Calculated properties

[r2SCAN meta-GGA] Pm2TbYN4 (P2/m): mh* along b = 0.49 mₑ, hole effective mass at 17 degrees from the direction perpendicular to the bc plane = 0.50 mₑ, effective mass of holes at 17° to the c-axis = 0.52 mₑ
[r2SCAN meta-GGA] ScFeCoP2 (I-4m2): mean net atomic charge of Sc from Bader analysis = 1.62 e, mean net atomic charge of Fe from Bader analysis = 0.08 e, mean net atomic charge of Co from Bader analysis = -0.08 e, mean net atomic charge of P from Bader analysis = -0.80 e
[r2SCAN meta-GGA] YAgZn11 (C2/m): reflectance at 450 nm = 67 %, reflectance at 550 nm = 62 %, reflectance at 633 nm = 63 %, reflectance at 650 nm = 64 %
[r²SCAN+U] O6Pb2PuRb (R3, #146): magnitude of the Pu spin magnetic moment with spin-orbit coupling = 1.20 μ_B
[r2SCAN meta-GGA] Sc2SeS (R3m): V/N = 19 A^3/atom
[r²SCAN+rVV10] BeK2Se4V (Fddd, #70): maximum ρλ over the transport axes = 660 ×10⁻¹⁶ Ω m², current spin polarisation P = 100 %
[HSE06 hybrid DFT] Al8C2OS7 (Cm, #8), ε_biax = -1.5% in the (010) plane: lattice parameter a = 9.822 Å, unit cell dimension b = 6.722 Å, lattice constant c = 9.933 Å, density = 2.440 g/cc, mean distance to the closest neighbouring atom = 2.049 Å, minimum first-shell distance around S = 2.208 Å
[r2SCAN meta-GGA] AlO6WY (P-31c, #163): calculated direct band gap = 3.60 eV, calculated energy gap including spin-orbit interaction = 3.47 eV
[r²SCAN+rVV10] CScY (P3m1, #156): Y quadrupolar asymmetry parameter ηQ = 0.00, Sc quadrupolar asymmetry parameter ηQ = 0.00
[r²SCAN + SOC] LiZnN (F-43m): valence-band spin-orbit splitting ΔSO = 0.022 eV, spin splitting ΔEVB = 0.00 meV, CB spin splitting = 0.00 meV
[r²SCAN shifted to the HSE06 gap] Rb3PaO4 (Cmmm): a-axis refractive index at 589 nm = 1.75, nb(589 nm) = 1.87, real part of the refractive index for E ∥ c at 589 nm = 1.82
[r2SCAN meta-GGA] Ga5Sc4Y (P4/mmm, #123): nearest-neighbour Sc–Ga distance = 2.89 Å, nearest-neighbour Y–Ga distance = 3.07 Å
[r²SCAN+rVV10] C13H16N2S (P-1, #2): ΔHf = -0.1 eV atom⁻¹
[HSE06+D3] PbGeS2 (P21/c): V/N = 23 A^3/atom
[r2SCAN meta-GGA] wurtzite OZn, pair made of a fluorine-on-oxygen substitution and an oxygen vacancy defect: metastable transition level ε(3+/2+) measured from the VBM = 0.59 eV, metastable transition level ε(2+/+) measured from the VBM = -0.09 eV
[r2SCAN meta-GGA] Ge3Se5O (P1): highest Gamma-point phonon wavenumber of the calculated cell = 766.5 1/cm, ΔE_mix vs. P3121 GeO2 and P3121 GeSe2 = 53.46 meV atom⁻¹
[r²SCAN+rVV10] Am(NO3)(SO4)·3H2O (P21/m): occupation n_5f per Am atom = 6.1, occupied Am 5f band centre relative to the VBM = -0.52 eV, occupation n_3p per S atom = 1.2, occupied S 3p band centre relative to the VBM = -7.67 eV, occupation n_2p per O atom = 4.7, occupied O 2p band centre relative to the VBM = -4.81 eV
[r2SCAN meta-GGA] AmCrS3 (Pnma, #62): occupation n_3d per Cr atom = 4.7, occupied Cr 3d band centre relative to EF = -2.31 eV, occupation n_6d per Am atom = 1.9, occupation n_5f per Am atom = 6.5, occupied Am 5f band centre relative to EF = -0.68 eV, occupation n_3p per S atom = 4.5
[r²SCAN + SOC] MnPd5Sb (P4/mmm, #123): spin magnetization = 0.46 T
[r2SCAN meta-GGA] La2Ir4SnSb3 (P-4m2): D(EF) = 0.62 per eV per atom
[r2SCAN meta-GGA] Ge6Ni7Zr4 (Im-3m, #229): ΔHf = -0.6 eV atom⁻¹
[r2SCAN meta-GGA] Ge3La2Mg (Pnma, #62): free-carrier plasma frequency = 0.90 eV, rms electron group velocity at EF = 2.93 ×10⁵ m/s, product of resistivity and mean free path = 197 ×10⁻¹⁶ Ω m², minimum unscreened plasma frequency = 0.75 eV, maximum plasma frequency = 1.02 eV, best-axis ρλ = 159 ×10⁻¹⁶ Ω m²
[BEEF-vdW] Ir3Ti2V (P4/mmm, #123), (110) surface, 8.0 Å thick layer: DOS within ~0.2 eV of EF = 1.007 states/eV per atom
[r2SCAN meta-GGA] MgO24Pt3S6 (R3, #146), temp. 300 K: ω at 50% κph accumulation = 36 1/cm
[r²SCAN+rVV10] Cl6CsMgPb (P312, #149): DOS effective mass md* of the conduction band = 2.6 mₑ, effective density of states in the conduction band at 300 K = 1e+20 per cm³, CB1–CB2 separation within the CBM spin channel = 4.71 eV, valence-band hole effective mass = 30 mₑ, mdh* = 19 mₑ, effective valence band density of states (300 K) = 2.1e+21 per cm³
[r²SCAN with HSE06 band edges] orthorhombic AgInS2, silver vacancy defect, under the most favorable growth conditions for the defect: E_form at the VBM (q = +1) = 1.60 eV, E_form at the VBM (q = 0) = 1.34 eV, E_form at the VBM (q = -1) = 1.43 eV
[r²SCAN+rVV10] CaZrO3(001)/MnF2(100) stack: interface separation energy = 1.55 J/m2, shortest interatomic distance across the interface = 1.95 Å, interfacial dipole shift = -1.15 eV
[r2SCAN meta-GGA] FO4Sb3 (P2_1/c, #14), temp. 300 K: phononic part of the thermal conductivity for heat flow along the crystallographic a axis = 1.5 W m-1 K-1, κ_lat (b axis) = 1.2 W m-1 K-1, lattice thermal conductivity along the c axis = 1.3 W m-1 K-1
[PBEsol+DMFT at 600 K with a fixed double counting, paramagnetic] Zr2Ru5Si3 (R-3m), double counting: fixed, bands: pbesol, kelvin: 600: DMFT-calculated electronic gap of the paramagnet = 0.0 eV, long-time μ_loc (DMFT) = 0.04 μ_B, instantaneous local moment (DFT+DMFT) = 1.435 μ_B
[r2SCAN meta-GGA] Au4MnPd4 (I4/mmm, #139): nearest-neighbour Mn–Au distance = 2.79 Å, first-neighbor distance r(Pd–Pd) = 2.79 Å
[r²SCAN + SOC] Ag2CdS4Si (Pmn2_1, #31): intrinsic S at 900 K = -613 μV K⁻¹
[r2SCAN meta-GGA] Ni2RhSc4Zn (R-3m, #166): CIE 1976 lightness = 68, a* (CIELAB colour) = 2, CIE b* = 2, chroma (C*ab) = 3